Simulation summary

We ran r2SCAN on CeSn₃ [Pm3̄m, cubic] and found that its average Bader volume of Ce is 21.9 Å^3 and its average Bader volume of Sn is 28.1 Å^3.
We ran r2SCAN on Zr₂FeNi₃ [R3̄m, rhombohedral] and found that its average Bader volume of Zr is 14.2 Å^3, its average Bader volume of Fe is 13.6 Å^3 and its average Bader volume of Ni is 14.4 Å^3.
When Y2Pt4In3Sn [P-4m2] is calculated with r2SCAN, the average Bader volume of Y is 16.9 Å^3, the average Bader volume of Pt is 25.8 Å^3, the average Bader volume of In is 18.9 Å^3 and the average Bader volume of Sn is 20.4 Å^3.
When CoNbTe₂ [P2₁/c, monoclinic] is calculated with r2SCAN+rVV10, the average Bader volume of Co is 12.5 Å^3, the average Bader volume of Nb is 14.7 Å^3 and the average Bader volume of Te is 31.9 Å^3.
We ran r2SCAN on Ni2PtCu5 [I4/mmm] and found that its average Bader volume of Ni is 11.3 Å^3, its average Bader volume of Pt is 17.4 Å^3 and its average Bader volume of Cu is 10.7 Å^3.
When Sr2HfSnO6 [Fm-3m] is calculated with r2SCAN, the average Bader volume of Sr is 17.0 Å^3, the average Bader volume of Hf is 9.5 Å^3, the average Bader volume of Sn is 9.2 Å^3 and the average Bader volume of O is 14.0 Å^3.
We ran r2SCAN on TaVCo2Sn2 [Pm] and found that its average Bader volume of Ta is 15.7 Å^3, its average Bader volume of V is 11.8 Å^3, its average Bader volume of Co is 15.6 Å^3 and its average Bader volume of Sn is 20.6 Å^3.
We ran r2SCAN on HfSb₂ [P4/nmm, tetragonal] and found that its average Bader volume of Hf is 15.9 Å^3 and its average Bader volume of Sb is 28.3 Å^3.
We ran r2SCAN+rVV10 on RbInPo₂ [I4/mcm, tetragonal] and found that its average Bader volume of Rb is 28.1 Å^3, its average Bader volume of In is 25.3 Å^3 and its average Bader volume of Po is 49.6 Å^3.
We ran r2SCAN on TiTa3Nb6 [P21/m] and found that its average Bader volume of Ti is 12.3 Å^3, its average Bader volume of Ta is 19.1 Å^3 and its average Bader volume of Nb is 18.3 Å^3.
We ran r2SCAN on Y₆C₂NSe₃ [C2/m, monoclinic] and found that its average Bader volume of Y is 14.6 Å^3, its average Bader volume of C is 21.2 Å^3, its average Bader volume of N is 18.6 Å^3 and its average Bader volume of Se is 29.3 Å^3.
We ran r2SCAN on Sc₃Zr₂N₄ [R3̄m, rhombohedral] and found that its average Bader volume of Sc is 11.8 Å^3, its average Bader volume of Zr is 11.5 Å^3 and its average Bader volume of N is 13.6 Å^3.
We ran r2SCAN on Ti6CoTe2 [P-62m] and found that its average Bader volume of Ti is 12.7 Å^3, its average Bader volume of Co is 21.5 Å^3 and its average Bader volume of Te is 28.7 Å^3.
We ran r2SCAN on SrNb₂Ir₂ [I4/mmm, tetragonal] and found that its average Bader volume of Sr is 18.0 Å^3, its average Bader volume of Nb is 15.9 Å^3 and its average Bader volume of Ir is 28.3 Å^3.
We ran r2SCAN on SrAg2GaSn [Imm2] and found that its average Bader volume of Sr is 20.2 Å^3, its average Bader volume of Ag is 24.4 Å^3, its average Bader volume of Ga is 21.6 Å^3 and its average Bader volume of Sn is 27.2 Å^3.
When ordered GeTe₀.₂₅Se₀.₇₅ [R3m, rhombohedral] is calculated with r2SCAN+rVV10, the average Bader volume of Ge is 19.8 Å^3, the average Bader volume of Te is 31.6 Å^3 and the average Bader volume of Se is 28.2 Å^3.
We ran r2SCAN on LaInGa₂ [P4/mmm, tetragonal] and found that its average Bader volume of La is 22.5 Å^3, its average Bader volume of In is 25.4 Å^3 and its average Bader volume of Ga is 23.5 Å^3.
We ran r2SCAN+rVV10 on KBiS2 [R-3m] and found that its average Bader volume of K is 20.8 Å^3, its average Bader volume of Bi is 22.1 Å^3 and its average Bader volume of S is 32.1 Å^3.
When Cs₂U₂PuTe₆ [C2/m, monoclinic] is calculated with r2SCAN+rVV10, the average Bader volume of Cs is 40.9 Å^3, the average Bader volume of U is 23.6 Å^3, the average Bader volume of Pu is 23.6 Å^3 and the average Bader volume of Te is 49.5 Å^3.
We ran r2SCAN on Y₁₂Al₇As [I4/mcm, tetragonal] and found that its average Bader volume of Y is 19.1 Å^3, its average Bader volume of Al is 37.4 Å^3 and its average Bader volume of As is 31.9 Å^3.
We ran r2SCAN on Ni₃Cu [P6̄m2, hexagonal] and found that its average Bader volume of Ni is 10.8 Å^3 and its average Bader volume of Cu is 10.8 Å^3.
When BaSrInSn [Amm2, orthorhombic] is calculated with r2SCAN, the average Bader volume of Ba is 32.8 Å^3, the average Bader volume of Sr is 24.4 Å^3, the average Bader volume of In is 45.5 Å^3 and the average Bader volume of Sn is 50.9 Å^3.
We ran r2SCAN on Sr₂AuGe₂Si [Fmmm, orthorhombic] and found that its average Bader volume of Sr is 19.6 Å^3, its average Bader volume of Au is 30.4 Å^3, its average Bader volume of Ge is 26.7 Å^3 and its average Bader volume of Si is 24.0 Å^3.
When RbCdSnCl₅ [C2/c, monoclinic] is calculated with r2SCAN+rVV10, the average Bader volume of Rb is 29.2 Å^3, the average Bader volume of Cd is 20.4 Å^3, the average Bader volume of Sn is 22.6 Å^3 and the average Bader volume of Cl is 35.6 Å^3.